First-principles data

Task: estimate the rVV10 result for rhombohedral BiSb₃Se₃ [No. 166] (on the lattice of BiSb3Te3).
Answer: calculated band-gap energy 0.0 eV

Task: estimate the r²SCAN+U result for MnFeTi2O6 [P1] (at 300 K).
Answer: cubic-to-harmonic force ratio in percent at classical thermal displacements 16, percentage contribution of four-phonon processes to the scattering of heat-carrying phonons 5 and percent of lattice heat conduction due to interband phonon tunneling 7

Task: estimate the r2SCAN meta-GGA result for orthorhombic Y₄PSe₃ [No. 65] (remark: metallic, and in good metals electrons carry most of the heat).
Answer: K/G 1.68, vl 5.19 km s⁻¹, transverse sound velocity 2.99 km s⁻¹, Debye velocity 3.32 km s⁻¹, Debye temperature TD 344 K and κ_min 0.75 W/(m·K)

Q: What does r2SCAN meta-GGA give for rhombohedral Ta₆Zn₇ [No. 166]?
A: The percentage lattice strain Δa/a at 1% volume dilatation is 0.33 and the linear strain along c (%) per 1% increase in volume is 0.34.

Q: What does r2SCAN meta-GGA give for the (1 1 0) face of tetragonal Tm₂Mn₃Si₅ [No. 128] (top layer Si, then Mn)?
A: The work function Φ is 4.8 eV.

Task: estimate the r²SCAN with HSE06 band edges result for Zn on V's site in AgZnVO4 [I-4] (remark: further charges may be stable).
Answer: acceptor level (0/-1) above Ev 1.66 eV, acceptor level (0/-1) below Ec 2.10 eV, double acceptor level (-1/-2) above Ev 2.29 eV, double acceptor level (-1/-2) below Ec 1.47 eV, triple acceptor level (-2/-3) above Ev 3.20 eV and triple acceptor level (-2/-3) below Ec 0.57 eV

Q: What does r²SCAN+rVV10 give for F-43m BN(110) on P63mc MgTe(11-20)?
A: The work of separation per unit area is 0.397 J/m2, the minimum interfacial distance is 2.28 Å and the interface dipole (ID) is -0.221 eV.

Task: estimate the r2SCAN meta-GGA result for CuSnIrS4 [Imma] (at 300 K).
Answer: phononic part of the thermal conductivity for heat flow along the crystallographic a axis 6.6 W/(m·K), κ_lat (b axis) 8.2 W/(m·K) and κ_lat (c axis) 6.9 W/(m·K)

Q: What does r2SCAN meta-GGA give for Na3PaO4 [Cmmm]?
A: The calculated Eg (direct) is 3.35 eV and the calculated fundamental gap including spin–orbit effects is 3.22 eV.

Q: What does r²SCAN+rVV10 with HSE06 band edges give for Ga on In's site in zinc-blende InP [F-43m] (in the growth that favours it most)?
A: The formation energy with the Fermi level at midgap is 0.18 eV.

Task: estimate the r²SCAN+rVV10 result for monoclinic La₄ZnSe₂S [No. 10].
Answer: interband part of Im ε(ω) at a photon energy of 3 eV 3.4 and interband part of Im ε(ω) at a photon energy of 5 eV 6.0

Task: estimate the r2SCAN meta-GGA result for rhombohedral Zr₂Pt₂GeSi [No. 160].
Answer: Hill shear modulus 68.23 GPa, Hill-averaged Young's modulus 179.4 GPa, elastic tensor component C11 259.3 GPa, elastic tensor component C12 117.1 GPa, elastic tensor component C13 107.7 GPa and elastic tensor component C33 269.4 GPa